DFT results

Within DFT-r2SCAN, Cu4 Ge2 La3 in C2/m, no. 12 is found to have a states at the Fermi level per eV per atom of its element (La 5d) of 0.48, a states at the Fermi level per eV per atom of its element (La 4f) of 0.060, a states at the Fermi level per eV per atom of its element (Cu 3d) of 0.049, a states at the Fermi level per eV per atom of its element (Ge 4s) of 0.011 and a states at the Fermi level per eV per atom of its element (Ge 4p) of 0.25.